r²SCAN+U run on manganese uranate [No. 74] finished: computed bandgap energy = 0.90 eV
r²SCAN+rVV10 run on I6 In1 Rb2 Y1 [No. 146] finished: density ρ = 4.11 g cm⁻³
r2SCAN run on Cu1 Ni1 Pt2 Sc2 [No. 72] finished: abs. cross section per particle volume (small sphere in water, 400–700 nm) = 12 μm²/μm³, abs. cross section per particle volume (small sphere in water, 700–1350 nm) = 4.4 μm²/μm³
r²SCAN+U run on iron(II) sulfate [No. 62] finished: averaged Fe self-IFC = 153 N/m, averaged S self-IFC = 1231 N/m, averaged O self-IFC = 368 N/m